We ran DFT (r2SCAN) on Ti2Os4AlSb in P4/mmm and found that its net moment is 0.0 μB per atom.
When NiIr in R-3m is calculated with DFT (r2SCAN) (remark: the magnetic order is undecided), the net moment is 0.6 μB per atom.
We ran DFT (r2SCAN) on Sc3Co4Ga2 in C2/m and found that its net moment is 0.5 μB per atom.
When alpha-VTeO4 is calculated with r2SCAN+U+rVV10, the net moment is 0.2 μB per atom.
When VSiC2 in Pmn21 (on the lattice of WSiC2) is calculated with DFT-PBEsol, the net moment is 0.1 μB per atom.
We ran r2SCAN+SOC on L12 Fe3Ga (+1.5% shear strain between [001] and [110]) and found that its net moment is 1.8 μB per atom.
We ran DFT (r2SCAN) on Hf2ZrN in Cmmm and found that its net moment is 0.0 μB per atom.
We ran r2SCAN+U on Li2MgIn2VO6 in C2/m and found that its net moment is 0.0 μB per atom.
We ran DFT (r2SCAN) on Fe4C3O in R-3m and found that its net moment is 0.9 μB per atom.
When ScTa6Ge in Pmmn is calculated with DFT (r2SCAN), the net moment is 0.0 μB per atom.
We ran DFT (r2SCAN) on FePdAu in C2/m and found that its net moment is 1.2 μB per atom.
We ran vdW-DF-cx on ScSe3 in P21/m and found that its net moment is 0.0 μB per atom.
We ran DFT (r2SCAN) on CaSb2O4 in P21/m and found that its net moment is 0.0 μB per atom.
We ran PBEsol+SOC on Li4RhO4 in I4/m and found that its net moment is 0.3 μB per atom.
When a (110) film of Ta2W (about 9 Å thick ({611} on the underlying cubic axes), with Mn for the outermost W) is calculated with WC, the net moment is 0.3 μB per atom.
We ran DFT (r2SCAN) on Zr2SnO2 in I4/mmm and found that its net moment is 0.0 μB per atom.